Calculated properties

Calculations on LaRh [No. 63] with PET-MAD (a learned potential that was trained on r2SCAN), at its own relaxed structure and not DFT's yield a volume of the unit cell (Z = 4) of 183.4 Å³.
With DFT-r2SCAN, we obtain for W3MoMn8 [P3m1] a cell volume of 145.8 Å³ and a number of formula units Z of 1.
Calculations on Fe3CoPd4Ni4 [Pmm2] with DFT-r2SCAN yield a cell volume (Z = 1) of 150.3 Å³.
Calculations on ordered CdS0.2Te0.8 [No. 160] with DFT-r2SCAN yield a cell volume (hexagonal axes) of 994.7 Å³ and a number of atoms in the cell of 30.
Calculations on Ba2CrNbSO5 [No. 107] with SevenNet-0 (machine-learned potential) (remark: not the ground state) yield a unit cell volume of 303.6 Å³ and a number of formula units Z of 2.
Calculations on lithium metasilicate [No. 36] with rigid-ion Morse (force field) yield a volume of the unit cell of 240.5 Å³, a number of atoms in the cell of 24 and a volume per atom of 10.02 Å³.
Calculations on RbMnCrSe2 [I-4m2] with DFT-HSE06 yield a cell volume of 258.3 Å³ and a number of formula units Z of 2.
Calculations on SmRh3Si2 [P6/mmm] with DFT-r2SCAN yield a unit cell volume of 96.60 Å³, a number of formula units Z of 1 and a volume per atom of 16.10 Å³.
Calculations on NiAs-type zirconium monotelluride with HISS+SOC yield a volume of the unit cell of 93.89 Å³ and a number of formula units Z of 2.
With r2SCAN+SOC, we obtain for FrRbAg2Te2 [No. 164] a unit-cell volume (6 atoms) of 220.6 Å³.
With DFT-r2SCAN, we obtain for CaPd5 [No. 191] a cell volume of 107.4 Å³, a number of atoms in the cell of 6 and a volume per atom of 17.90 Å³.
Calculations on CaLa5Pt6 [Immm] with DFT-r2SCAN yield a unit cell volume of 574.6 Å³, a number of formula units Z of 2 and a volume per atom of 23.94 Å³.
Calculations on rock-salt RbBr [Fm-3m] with RPBE yield a volume of the unit cell of 381.7 Å³ and a number of formula units Z of 4.
Calculations on Pd4Ag3Au2 [No. 12] with DFT-r2SCAN yield a unit cell volume (18 atoms) of 291.6 Å³.
With DFT-PBEsol, we obtain for HfTi2SiC4 [P3m1] a unit cell volume of 102.7 Å³ and a number of formula units Z of 1.
With DFT-PBEsol, we obtain for LaPdGe2Si [No. 107] a conventional cell volume of 190.8 Å³, a number of atoms in the cell of 10 and a volume per atom of 19.08 Å³.
Calculations on PdNi5 [No. 187] with DFT-HSE06 (remark: doubtful) yield a unit-cell volume (6 atoms) of 73.45 Å³.
With DFT (LDA), we obtain for scheelite-type BaWO4 [I41/a] a unit cell volume of 378.3 Å³ and a number of formula units Z of 4.
Calculations on Pt2GeSi [Pmn21] with RPBE yield a unit cell volume of 131.1 Å³, a number of formula units Z of 2 and a volume per atom of 16.39 Å³.
With SG4, we obtain for RuCu4 [No. 139] a conventional cell volume of 118.6 Å³ and a number of atoms in the cell of 10.
Calculations on NaLi2Ni2N2 [Cmmm] with r2SCAN+rVV10 yield a unit-cell volume (Z = 2) of 175.0 Å³ and a volume per atom of 12.50 Å³.
Calculations on mercury oxide [No. 160] with DFT-r2SCAN yield a conventional cell volume (hexagonal axes) of 316.4 Å³, a number of atoms in the cell of 18 and a volume per atom of 17.58 Å³.
With PET-MAD-S 1.6 (machine-learned potential), we obtain for ZnSnSSe [No. 123] a cell volume of 86.92 Å³, a number of atoms in the cell of 4 and a volume per atom of 21.73 Å³.
With rev-vdW-DF2, we obtain for CsNaBaO2 [P-3m1] a cell volume V (Z = 2) of 222.6 Å³ and a volume per atom of 22.26 Å³.
With MACE-MPA-0 (machine-learned potential), we obtain for FePb2TaO6 [No. 51] (remark: not the ground state) a volume of the conventional unit cell of 266.0 Å³ and a number of formula units Z of 2.
Calculations on LaMnFeGe2 [No. 119] with DFT-r2SCAN yield a cell volume V (10 atoms) of 189.2 Å³.
Calculations on cubic perovskite cesium lead trichloride with PBE0 yield a unit cell volume (Z = 1) of 185.7 Å³ and a volume per atom of 37.14 Å³.
With RPBE, we obtain for Al3PAs2 [P3m1] a cell volume V (Z = 1) of 138.9 Å³ and a volume per atom of 23.15 Å³.
Calculations on Ti3VSe8 [No. 164] with rev-vdW-DF2 yield a volume of the unit cell of 251.5 Å³ and a number of formula units Z of 1.
Calculations on K3NaH4 [No. 221] with rev-vdW-DF2 yield a volume of the unit cell of 163.5 Å³, a number of formula units Z of 1 and a volume per atom of 20.44 Å³.
Calculations on Ti3Mo2 [No. 166] with DFT-PBEsol yield a volume of the unit cell (hexagonal axes, Z = 3) of 235.7 Å³ and a volume per atom of 15.71 Å³.
Calculations on ZnCrF6 [No. 148] with PET-OMat-S (machine-learned potential) yield a unit cell volume (hexagonal axes) of 316.4 Å³ and a number of atoms in the cell of 24.